Computed values

compound & space group & system & theory & remark & least direct gap by G0W0 from r2SCAN [eV] & excess of the least direct gap over the band gap by G0W0 from r2SCAN [eV] \\
\hline
triclinic Sm2As4O9 & #2 & - & G₀W₀@r2SCAN & 4f levels left out & 5.54 & 0.06 \\
cubic CdSc2O4 & #227 & start: r²SCAN & G₀W₀@r2SCAN & - & 4.94 & 0.00 \\